Task: estimate the r2SCAN result for the Ca-Pt-In compound CaPtIn (P$\bar{6}$2m, no. 189).
Answer: L* (CIELAB colour) 81, a* value -2, CIELAB b* (+ yellow, − blue) 14 and chroma C* 15

Task: estimate the r2SCAN+rVV10 result for IrO$_2$(100) (P4$_2$/mnm) deposited on SrN$_2$O$_6$(110) (Pa$\bar{3}$) (remark: this method failed a lab check: work of separation).
Answer: work of separation 1.10 J m-2

Q: What does HSE06+D3 give for Cl$_2$HfSe$_2$ (C2/m, no. 12)?
A: The magnetic moment per atom is 0.00 μ_B/atom.

Task: estimate the r2SCAN result for AlFeGa$_2$Ir$_2$Zr$_3$ (Cm, no. 8).
Answer: stiffness coefficient c$_{46}$ -0.1 GPa

Q: What does r2SCAN give for ScPt2Zn (Pmmn)?
A: The number of 3d electrons per scandium atom in filled states is 1.9, the E$_F$-referenced center of mass of the occupied Sc 3d partial DOS is -3.01 eV, the number of 5d electrons per platinum atom in filled states is 9.1, the E$_F$-referenced center of mass of the occupied Pt 5d partial DOS is -3.50 eV, the number of 3d electrons per zinc atom in filled states is 10 and the E$_F$-referenced center of mass of the occupied Zn 3d partial DOS is -7.49 eV.

Task: estimate the r2SCAN result for Sr2Pt6GaGe (C2/m).
Answer: Fermi-level density of states 0.29 per eV per atom

Q: What does strained cells' levels (r2SCAN, without spin-orbit coupling) give for the indium aluminum antimonide InAlSb$_2$ (I$\bar{4}$2d, no. 122) (temperature: 600, bands: hse06, carriers: holes, doping: 19)?
A: The deformation potential constant for holes is 1.7 eV.

Task: estimate the r2SCAN+SOC result for stibnite antimony trisulfide.
Answer: relaxation-time-normalized electrical conductivity of the undoped crystal parallel to the a axis at 900 K 0.00034 ×10¹⁸ per Ω m s, ratio of b-axis electrical conductivity to relaxation time at 900 K without doping 0.0039 ×10¹⁸ per Ω m s and intrinsic c-axis conductivity per unit relaxation time (σ$_c$/τ) at T = 900 K 0.00090 ×10¹⁸ per Ω m s

Task: estimate the r2SCAN result for the palladium platinum selenide PdPt$_2$Se$_4$ (Fd$\bar{3}$m, no. 227).
Answer: Pd 4d projected DOS at the Fermi level (states/eV per Pd atom) 0.30, Pt 5d projected DOS at the Fermi level (states/eV per Pt atom) 0.091 and Se 4p projected DOS at the Fermi level (states/eV per Se atom) 0.16

Q: What does PBEsol give for KLiCu2Br4 (I222) (+1% uniaxial strain along [010])?
A: The frequency of the lowest Γ-point optical mode (negative values denote imaginary frequencies) is 27.61 1/cm.

Q: What does r2SCAN+SOC give for conduction electrons in orthorhombic iron disulfide (remark: The undoped crystal's own electrons and holes change the coefficient by 10 μV/K or more up to 10¹⁸ per cm³ at 900 K, and the second set's often at heavier doping and lower temperature too. Those values hang on the gap, and on giving electrons and holes the same relaxation time. r2SCAN usually makes a gap too narrow. HSE06 gives these bands a gap of 2.23 eV)?
A: The Seebeck coefficient S at room temperature and doping concentration 1e+18 cm⁻³ is -719 μV/K, the Seebeck coefficient S at room temperature and doping concentration 1e+19 cm⁻³ is -522 μV/K, the Seebeck coefficient S at room temperature and doping concentration 1e+20 cm⁻³ is -331 μV/K and the Seebeck coefficient S at room temperature and doping concentration 1e+21 cm⁻³ is -168 μV/K.

Task: estimate the r2SCAN result for the yttrium rhodium copper germanide Y$_2$RhCu$_3$Ge$_4$ (P$\bar{4}$m2, no. 115).
Answer: small-sphere absorption in water over the 400–700 nm range 17 μm²/μm³ and small-sphere absorption in water over the 700–1350 nm range 6.2 μm²/μm³

Task: estimate the r2SCAN with hybrid band edges result for amorphous Be0.8La0.2O1.1 on GaN (remark: a learned potential made the glass).
Answer: E$_v$(GaN) - E$_v$(Be$_{0.8}$La$_{0.2}$O$_{1.1}$) 1.44 eV

Task: estimate the r2SCAN result for TaNbMo6 (P4/mmm).
Answer: small-sphere absorption in water over the 400–700 nm range 10 μm²/μm³ and small-sphere absorption in water over the 700–1350 nm range 3.6 μm²/μm³

Task: estimate the r2SCAN result for the magnesium copper silicide MgCuSi (C2/m, no. 12).
Answer: average partial charge on magnesium by Bader partitioning 1.62 e, average partial charge on copper by Bader partitioning -0.79 e and average partial charge on silicon by Bader partitioning -0.84 e

Q: What does HSE06 give for the Ti-Co-Pd-Ga compound TiCoPdGa (I$\bar{4}$m2, no. 119) (at a pressure of 4 GPa) (remark: without LO-TO splitting)?
A: The highest Γ-point phonon frequency is 291 1/cm.